Ca2MgTe3 (Cc) was studied in HSEsol, where its theoretical E_g (direct) equals 3.485 eV.
Within r2SCAN, TiGaSi (Cmcm) (-2.4% biaxial strain in the (001) plane) is found to have a maximum distance from Ga to its first-shell neighbors of 3.133 angstrom and an ε_⊥ (normal to the (001) plane) of 1.389 %.
Within r2SCAN+rVV10, BaSnS2 (P2_1/c) (at a temperature of 300 K) is found to have a median group velocity of heat-carrying phonons along the direction of highest thermal conductivity of 1.3 km s⁻¹ and a κ-weighted median phonon lifetime for transport along the most conductive direction of 8.8 ps.
Within r2SCAN, AcNi5Si3 (Cmcm) is found to have a ΔE_f of -0.7 eV per atom.
TlPd2S3 (R-3m) was studied in r2SCAN, where its formation energy relative to the convex hull equals 0.0 meV per atom, its crystal binding energy relative to isolated atoms equals 3.64 eV per atom, its ρ equals 6.45 g/cm^3 and its ΔH_f (incl. SOC) equals -0.430 eV per atom.
Cl at the O position in Tm3B5O12 (Pmna) (4h site at (0, 0.24, 0.93), under the most favorable growth conditions for the defect) was studied in r2SCAN with HSE06 band edges, where its formation energy for E_F in the middle of the band gap equals 2.41 eV.
Sc5Mg2Pt2In (P4/mbm) was studied in r2SCAN, where its 3d-projected local density of states at the Fermi level per eV per scandium atom equals 1.00, its 5d-projected local density of states at the Fermi level per eV per platinum atom equals 0.074, its 5s-projected local density of states at the Fermi level per eV per indium atom equals 0.018 and its 5p-projected local density of states at the Fermi level per eV per indium atom equals 0.48.
Within r2SCAN, a neutral Sn vacancy in Rh2Sn (Pnma) (Sn-rich) is found to have a defect formation energy without geometry optimisation of 3.83 eV.
C14H12N2S4 (P2_1/c) was studied in r2SCAN+rVV10, where its energy separation ΔE to the next valence band equals 0.00 eV.
Within r2SCAN, HfZr2Rh (P4/mmm) is found to have a frequency of the lowest Γ-point optical mode (negative values denote imaginary frequencies) of 105.3 1/cm.
Within r2SCAN, LaCu2AlS4 (I222) is found to have a volume per atom of 20 A^3/atom.
the (1 0 0) Fr2NbSeBr5 surface (I4mm) (7.6 Å thick layer) was studied in HSE06, where its theoretical VBM–CBM gap equals 2.6 eV.
Within r2SCAN, Mg2RuH4 (Cmcm) (at a temperature of 300 K) is found to have a median mean free path of heat-carrying phonons of 30 nm and a median group velocity of heat-carrying phonons of 3.5 km s⁻¹.
Within PBEsol, Rh2LiSi2 (P4/mbm) is found to have a volume per atom of 13 A^3/atom.
Within r2SCAN, LaSc2Cu4Al (R-3m) is found to have a real part of the dielectric function at 633 nm of -9.1 and an Im(ε) at 633 nm of 11.
Cs2SCl6 (Fm-3m) was studied in r2SCAN+rVV10, where its mean atoms-in-molecules (AIM) basin volume for Cs equals 34.6 Å³, its mean atoms-in-molecules (AIM) basin volume for S equals 11.8 Å³ and its mean atoms-in-molecules (AIM) basin volume for Cl equals 29.5 Å³.
Within r2SCAN, ZrCrAl6 (P4/mmm) is found to have a 450 nm reflectance of 56 %, a 550 nm reflectance of 51 %, a 633 nm reflectance of 52 % and a 650 nm reflectance of 52 %.
Holes in BiOS (I4/mmm) was studied in HSE06 with spin–orbit coupling, where its Seebeck coefficient α for a doping density of 1e+18/cm³ at 600 K equals 733 μV/K, its Seebeck coefficient α for a doping density of 1e+19/cm³ at 600 K equals 536 μV/K, its Seebeck coefficient α for a doping density of 1e+20/cm³ at 600 K equals 338 μV/K and its Seebeck coefficient α for a doping density of 1e+21/cm³ at 600 K equals 142 μV/K.
Within PBEsol, ordered In0.25Al0.75Sb0.25As0.75 (Pm) is found to have a ΔE_f of -0.3 eV per atom.
Within r2SCAN, pyrite-type GeN2 (Pa-3) is found to have a ρ of 6.53 g/cm^3, an E_compound − E_competing phases of 325 meV per atom and a crystal binding energy relative to isolated atoms of 4.29 eV per atom.
BaPt3Si (P4mm) was studied in PBEsol, where its net magnetic moment μ equals 0.0 μ_B/atom.
Pnma SrY2O4(100) on Fd-3m Ge(111), fit 3 was studied in r2SCAN+rVV10 with HSE06 band edges, where its valence band offset (SrY2O4 relative to Ge) equals -2.92 eV and its conduction band offset (SrY2O4 relative to Ge) equals 1.71 eV.
half-Heusler AuCaBi was studied in PBEsol+SOC, where its frequency of the lowest Γ-point optical mode (negative values denote imaginary frequencies) equals 93.73 1/cm.
lithium iron(III) phosphate (Li3Fe2(PO4)3) (R-3) (at a temperature of 600 K) was studied in r2SCAN+U, where its intragranular κ_lat along the a axis (grain size 100 nm) equals 1.8 W/m-K, its κ_L along b in a single 100 nm grain equals 1.8 W/m-K and its grain-interior phonon thermal conductivity parallel to c at 100 nm grain size equals 1.7 W/m-K.